DFT results

When CdPb3S4 (P-43m) is calculated with DFT (LDA), the cell volume (Z = 1) is 247.9 Å³ and the volume per atom is 30.98 Å³.
We ran DFT (PBEsol) on CuSe2Y (C2/m) and found that its cell volume is 354.3 Å³, its number of formula units Z is 4 and its volume per atom is 22.14 Å³.
When Ba3OSe2 (P-3m1) is calculated with DFT (PBEsol), the cell volume (6 atoms) is 178.2 Å³.
When CuAu-ordered AlGaN2 is calculated with DFT (r2SCAN), the cell volume is 43.56 Å³ and the number of formula units Z is 1.
We ran LAK on Cu (Fm-3m) and found that its cell volume is 48.88 Å³, its number of atoms in the cell is 4 and its volume per atom is 12.22 Å³.
We ran r2SCAN+rVV10 on NaRbS (P4/nmm) and found that its cell volume is 163.3 Å³, its number of atoms in the cell is 6 and its volume per atom is 27.22 Å³.
When Ag2RuSc3 (P4/mmm) is calculated with hybrid DFT (HSE06), the cell volume (6 atoms) is 113.2 Å³.
When ordered ZrBr1.5Cl2.5 (P1) is calculated with PET-MAD-S 1.6+D3(BJ) (machine-learned potential), the cell volume (10 atoms) is 294.0 Å³.
When C5H10N2Te2 (C2/c) is calculated with HSE06+D3, the cell volume is 836.1 Å³, the number of formula units Z is 4 and the volume per atom is 11.00 Å³.
When Sc2GeS (I41/amd) is calculated with DFT (r2SCAN), the cell volume (16 atoms) is 311.4 Å³.
We ran PET-OMat-S (machine-learned potential) on Co5Cu (P-62m) and found that its cell volume is 65.75 Å³ and its number of formula units Z is 1.
When B3 AlP is calculated with SevenNet-l3i5+D3(BJ) (machine-learned potential), the cell volume is 161.6 Å³ and the number of formula units Z is 4.